crystal	space group	functional	result
Y2Rh3PtGe4	P-4m2	r2SCAN	interband ε2 (0.5 eV) 76; interband ε2 (0.75 eV) 55; interband ε2 (1 eV) 42; interband ε2 (1.25 eV) 28; interband ε2 (1.5 eV) 20; interband ε2 (2 eV) 13
NaAuTe	P63/mmc	r2SCAN+rVV10	interband ε2 (3 eV) 6.9; interband ε2 (5 eV) 6.8